Calculated properties

AuCs$_3$Si$_4$ (space group Pmmn), at 300 K by r²SCAN → median v$_g$ (heat carriers, lowest-κ direction) 1.0 km/s, median τ of heat-carrying phonons along the direction of lowest κ 22 ps
PdCs$_2$At$_2$Cl$_4$ (space group I4/mmm) by r2SCAN shifted to the HSE06 gap+SOC → ordinary refractive index at 589 nm 2.54, n$_c$(589 nm) 2.39
TiS (space group P-6m2), n-type carriers by HSE06+SOC → largest ratio of power factor to scattering time at room temperature 0.19 ×10¹⁰ W/(m K² s), largest ratio of power factor to scattering time at 600 K 0.77 ×10¹⁰ W/(m K² s), largest ratio of power factor to scattering time at 900 K 1.6 ×10¹⁰ W/(m K² s)
amorphous 29.9In$_2$O$_3$-27.6Ga$_2$O$_3$-42.5SnO$_2$ (mol%) by r2SCAN+rVV10 (remark: a learned potential made the glass) → ρ 6.32 g cm⁻³
beta-Mo$_2$HfO$_8$ (space group C2/c), at 600 K by r²SCAN → cubic anharmonicity of the forces at classical thermal amplitudes as a percentage of the harmonic term 19, four-phonon scattering as a percentage of all scattering of heat-carrying phonons 29, off-diagonal contribution to lattice thermal conductivity in percent 41
Cu$_{14}$MnGe (space group P4/mmm) by r²SCAN → average DOS within approximately ±0.4 eV of the Fermi level 0.314 states/eV per atom, near-E$_F$ spin polarization -4.27 %, VRH shear modulus G 46.83 GPa, modulus of elasticity (Hill average) 127.4 GPa, C$_{11}$ 231.5 GPa, C$_{12}$ 85.38 GPa
SrCaSnCl6 (space group P42nm) by r2SCAN+rVV10 → mean atomic volume 30.7 A^3/atom
PtPd$_2$Ta (space group P4/mmm) by PBEsol+DMFT → largest persistent d-electron local moment in the paramagnet 0.034 Bohr magnetons, instantaneous d-shell moment (maximum over sites) 0.781 Bohr magnetons, quasiparticle mass enhancement 1.012
Ru$_2$CoCr (space group P4/mmm) by r²SCAN → calculated band gap 0.00 eV
ThAu2Hg (space group Fm-3m) by r²SCAN → Re(ε) at 633 nm -8.0, imaginary part of the dielectric constant at a wavelength of 633 nm 6.5
ScCa$_3$NSb$_2$ (space group Immm) by revTPSS → calculated band gap 0.00 eV
anatase TiO$_2$ (space group I4$_1$/amd), magnesium dopant on a titanium site complexed with an interstitial hydrogen atom ($\mathrm{Mg_{Ti}}$–$\mathrm{H_{i}}$) by r²SCAN → metastable acceptor ionization energy (0/-) 0.18 eV
BaAg2S2 (space group P-3m1), interstitial H, in the growth that favours it most by r2SCAN with HSE06 band edges → formation energy (E$_F$ = E$_g$/2) 1.19 eV
CdMgSe (Cd content 63.6%) (space group P6$_3$mc), random-alloy phase by r2SCAN+rVV10 → mean atomic volume 27.5 A^3/atom
Pd2HfSn (space group Pmmn) by r²SCAN → elastic tensor component C$_{11}$ 241 GPa, elastic tensor component C$_{12}$ 143 GPa, elastic tensor component C$_{13}$ 96.2 GPa, elastic tensor component C$_{22}$ 188 GPa, elastic tensor component C$_{23}$ 151 GPa, elastic tensor component C$_{33}$ 236 GPa
CrBaKO4 (space group No. 62) by r2SCAN+U shifted to the HSE06 gap → calculated absorption onset energy minus bandgap 0.21 eV, photon energy at which the direct absorption coefficient reaches 10 μm⁻¹ 4.07 eV, coefficient of direct absorption for 589 nm light 0.00 per μm, ideal PCE at 0.5 μm absorber thickness (direct transitions only) 9.8 %